Calculated properties

Crystal, Space group, System, Functional, Remark, Result
B8 magnesium telluride, -, +1.5% biaxial strain parallel to (0001), PBEsol, -, "hole mass (harmonic mean over directions) 0.270 m_e; energy relative to the unstrained cell 3.564 meV/atom; mean in-plane stress, positive in tension 1.461 GPa"
ordered Mg0.5Cd0.5Se0.75S0.25, P1, -, r2SCAN, -, hole mass (harmonic mean over directions) 0.547 m_e; highest zone-centre vibration of the computed cell 344.3 cm⁻¹; energy of mixing from MgCdSe2 and MgCdS2 in the Pc structure -4.810 meV/atom
MgCuInS3, Cm, -, optPBE-vdW, doubtful, hole mass (harmonic mean over directions) 0.443 m_e
ordered CdS0.25Se0.5Te0.25, P-4m2, -, mBEEF, -, hole mass (harmonic mean over directions) 0.293 m_e
C22H10Cl4N2, P-1, at a pressure of 6 GPa, r²SCAN+D3(BJ), doubtful, hole mass (harmonic mean over directions) 1.252 m_e
CsTlLi2Br4, I-42m, -, r2SCAN, -, hole mass (harmonic mean over directions) 1.587 m_e
NH4At, Imm2, -, r²SCAN+D3(BJ), -, hole mass (harmonic mean over directions) 1.991 m_e
ScAl2N3, Amm2, -, HLE16, -, hole mass (harmonic mean over directions) 0.472 m_e
barium metaphosphate, P-31m, -, SCAN+rVV10, doubtful, hole mass (harmonic mean over directions) 8.837 m_e
Cd2BeSSe2, P3m1, -, PBEsol, -, hole mass (harmonic mean over directions) 0.294 m_e; shear modulus (Hill average) 19.62 GPa; Young's modulus (Hill average) 53.05 GPa; elastic constant C11 82.56 GPa; elastic constant C12 41.81 GPa
CO2, P42/mnm, at 0.5 GPa, HSE06+D3, doubtful, hole mass (harmonic mean over directions) 3.073 m_e
C14H6Mn2O6, P-1, at a pressure of 1.5 GPa, LDA+U, doubtful, hole mass (harmonic mean over directions) 7.138 m_e
Li4OBr2, I4/mmm, "+2% biaxial strain in the (110) plane, other dimensions held", AM05, doubtful, hole mass (harmonic mean over directions) 2.458 m_e
ordered Cd0.25Hg0.5Zn0.25S, P3m1, -, r2SCAN, -, hole mass (harmonic mean over directions) 0.248 m_e; shear modulus (Hill average) 17.64 GPa; Young's modulus (Hill average) 48.29 GPa; elastic constant C11 81.72 GPa; elastic constant C12 49.30 GPa
pentalithium aluminate, P2/m, -, MS-PBEl, doubtful, hole mass (harmonic mean over directions) 1.945 m_e
Na5BiO5, C2/m, -, PBEsol, doubtful, hole mass (harmonic mean over directions) 4.329 m_e